Calculated properties

Ca2ScRuO6 in P21/c by DFT (r2SCAN) => net magnetic moment per formula unit 0.00 μB
calcium thiosilicate in #40 by DFT (r2SCAN) => magnetic moment per formula unit 0.00 μB
magnesium zinc nickel fluoride (MgZnNiF6) in #163 by r²SCAN+U => net moment 0.00 μB per formula unit
cesium silver neodymium telluride (CsAgNd2Te4) in #63 by DFT (PBE) (remark: 4f moments left out) => total spin moment 0.00 μB/formula unit
TiTaC2 in R-3m by DFT (r2SCAN) => total magnetic moment 0.00 μB per formula unit
hexagonal Laves phase zirconium dialuminide by DFT (r2SCAN) => total spin moment per formula unit 0.00 μB
Li3MnV(P2O7)2 in P1 by r²SCAN+U => total magnetic moment 7.00 μB/formula unit
MnGa intermetallic in #221 by optB88-vdW+SOC (remark: another spin order may be lower) => magnetic moment per formula unit 2.80 μB
Ge2TaSe4 in #143 by r²SCAN+rVV10 => magnetic moment 0.00 μB/formula unit
NaPt6Zn4In intermetallic in #65 by DFT (r2SCAN) => net magnetic moment 0.00 μB/formula unit
AlVSe4 in P2/m by optB86b-vdW => total spin moment 0.23 μB/formula unit
erbium monosulfide in #225 by DFT (PBEsol) (remark: not the ground state) => magnetic moment per formula unit 2.22 μB
MnIr3 intermetallic in #221 by DFT (r2SCAN) => magnetic moment per formula unit 0.00 μB
cobalt(II) titanate in #148 by r²SCAN0 (remark: in its own antiferromagnetic order) => magnetic moment per formula unit 0.00 μB
silver copper fluoride (AgCuF3) in #62 by DFT (r2SCAN) => magnetic moment per formula unit 0.00 μB
uranium nickel arsenide (UNiAs2) in #129 by DFT (r2SCAN) => net magnetic moment 0.00 μB/formula unit
nickel iron oxide (NiFe4O8) in #12 by r²SCAN+U => net moment 0.00 μB per formula unit
Na5As2H in #99 by DFT (PBEsol) => net moment 0.00 μB per formula unit
selenium dioxide in #40 by r²SCAN+D4 => magnetic moment 0.00 μB per formula unit
rubidium gold arsenide (RbAu2As) in #141 by DFT (r2SCAN) => magnetic moment 0.00 μB per formula unit
MnZn12 intermetallic in #204 by DFT (PBEsol) (remark: another spin order may be lower) => magnetic moment per formula unit 2.11 μB
lutetium mercury oxide (Lu2HgO4) in #12 by DFT (r2SCAN) => net moment 0.00 μB per formula unit
GdHBr2 in #194 by PBEsol+U+SOC (remark: other calculations of this phase find no net moment) => magnetic moment 6.96 μB per formula unit
Cs2ZnSnTe4 in I-42m by DFT (r2SCAN) => net moment 0.00 μB per formula unit
RbSrBi intermetallic in #62 by r²SCAN+rVV10 => total magnetic moment per formula unit 0.00 μB
lithium silver manganese oxide (LiAgMn2O5) in #12 by r²SCAN+U (remark: the magnetic order is undecided) => total magnetic moment 6.00 μB per formula unit
Sc4CoPd3 intermetallic in #229 by DFT (r2SCAN) => net moment 1.0 μB per formula unit
magnesium bromide in #164 by DFT (PBE) => total magnetic moment 0.00 μB per formula unit
chromium technetium selenide (Cr2TcSe4) in #12 by r²SCAN+rVV10 (remark: the magnetic order is undecided) => total magnetic moment per formula unit 5.01 μB
thallium barium selenide (Tl4Ba3Se5) in #166 by r²SCAN+rVV10 => total magnetic moment 0.00 μB/formula unit
Mg3Zr2Bi3 in P63/mcm by r²SCAN+rVV10 => magnetic moment 0.00 μB per formula unit
BePdBr4 in C2/c by HSE06+D3 => net magnetic moment 0.00 μB/formula unit